At the PBEsol+DMFT level, Ba2LaRuO6 [R-3, No. 148] (remark: not the ground state) shows a largest local d moment surviving at long times in the paramagnet of 2.403 Bohr magnetons and a maximum short-time (τ = 0) d-shell moment of 2.711 Bohr magnetons.

According to PBEsol+DMFT, Sc2NiAs [Amm2, No. 38] has a largest local d moment surviving at long times in the paramagnet of 0.045 Bohr magnetons, a maximum short-time (τ = 0) d-shell moment of 1.019 Bohr magnetons and a quasiparticle mass enhancement factor m*/m_b of 1.068.

At the PBEsol+DMFT level, fct CoPt (-2.4% [110] uniaxial strain) shows a largest local d moment surviving at long times in the paramagnet of 1.440 Bohr magnetons, a maximum short-time (τ = 0) d-shell moment of 1.860 Bohr magnetons and a quasiparticle mass enhancement factor m*/m_b of 3.388.

According to PBEsol+DMFT, Co2Pd2Ni5 [C2/m, No. 12] has a largest local d moment surviving at long times in the paramagnet of 1.493 Bohr magnetons, a maximum short-time (τ = 0) d-shell moment of 1.837 Bohr magnetons and a quasiparticle mass enhancement factor m*/m_b of 3.223.

According to PBEsol+DMFT, neutral Co on the Si site (site 1 of 3) in Mn3Co8Si5 [Pm-3m, No. 221] (supercell of 32 atoms) has a largest local d moment surviving at long times in the paramagnet of 3.335 Bohr magnetons and a maximum short-time (τ = 0) d-shell moment of 3.526 Bohr magnetons.

At the PBEsol+DMFT level, CaRhCl6 [R-3] (+2.25% shear strain between [0001] and [11-20]) shows a largest local d moment surviving at long times in the paramagnet of 0.533 Bohr magnetons, a maximum short-time (τ = 0) d-shell moment of 1.371 Bohr magnetons and a quasiparticle mass enhancement factor m*/m_b of 1.548.

At the PBEsol+DMFT level, CrGeAl2 [I4/mmm, No. 139] shows a largest local d moment surviving at long times in the paramagnet of 1.837 Bohr magnetons and a maximum short-time (τ = 0) d-shell moment of 2.572 Bohr magnetons.

According to PBEsol+DMFT, As substituting for O (2-fold site) in Ba5Cr5O14 [P-3m1] (1 in 14) (remark: not the ground state) has a largest local d moment surviving at long times in the paramagnet of 2.879 Bohr magnetons and a maximum short-time (τ = 0) d-shell moment of 3.034 Bohr magnetons.

At the PBEsol+DMFT level, S substituting for N in CrWCN [P3m1] (1 in 9) shows a largest local d moment surviving at long times in the paramagnet of 0.377 Bohr magnetons and a maximum short-time (τ = 0) d-shell moment of 1.990 Bohr magnetons.

At the PBEsol+DMFT level, Ti2W2C3 [I4/mmm, No. 139] shows a largest local d moment surviving at long times in the paramagnet of 0.127 Bohr magnetons, a maximum short-time (τ = 0) d-shell moment of 1.568 Bohr magnetons and a quasiparticle mass enhancement factor m*/m_b of 1.097.

According to PBEsol+DMFT, MoS2 [P-6m2, No. 187] has a largest local d moment surviving at long times in the paramagnet of 0.069 Bohr magnetons and a maximum short-time (τ = 0) d-shell moment of 1.719 Bohr magnetons.

At the PBEsol+DMFT level, Cr2FeGaN [P4/mmm, No. 123] ((001) biaxial strain, ε = -1.2%) shows a largest local d moment surviving at long times in the paramagnet of 0.995 Bohr magnetons, a maximum short-time (τ = 0) d-shell moment of 2.093 Bohr magnetons and a quasiparticle mass enhancement factor m*/m_b of 2.302.

At the PBEsol+DMFT level, gamma′-Ni3Al [Pm-3m, No. 221] (-1% [001] uniaxial strain) shows a largest local d moment surviving at long times in the paramagnet of 0.156 Bohr magnetons, a maximum short-time (τ = 0) d-shell moment of 1.001 Bohr magnetons and a quasiparticle mass enhancement factor m*/m_b of 1.651.

At the PBEsol+DMFT level, Nb2CSe2 [R-3m, No. 166] shows a largest local d moment surviving at long times in the paramagnet of 0.065 Bohr magnetons, a maximum short-time (τ = 0) d-shell moment of 1.669 Bohr magnetons and a quasiparticle mass enhancement factor m*/m_b of 1.057.

According to PBEsol+DMFT, orthorhombic LaTiO3 (-1.6% [001] uniaxial strain) has a largest local d moment surviving at long times in the paramagnet of 0.430 Bohr magnetons, a maximum short-time (τ = 0) d-shell moment of 1.349 Bohr magnetons and a quasiparticle mass enhancement factor m*/m_b of 1.808.

According to PBEsol+DMFT, ScPdP [P-62m, No. 189] has a largest local d moment surviving at long times in the paramagnet of 0.000 Bohr magnetons, a maximum short-time (τ = 0) d-shell moment of 0.744 Bohr magnetons and a quasiparticle mass enhancement factor m*/m_b of 1.005.